Task: estimate the r²SCAN+rVV10 result for a film of orthorhombic Si₂CN₄(100) on cubic iron(110) (remark: this method missed its lab check).
Answer: out-of-plane static dielectric constant of the film 5.12